Computed values

Q: What does MACE-MPA-0 (machine-learned potential) give for Ti3GaC in P4/mbm?
A: The unit cell volume (10 atoms) is 140.9 Å³.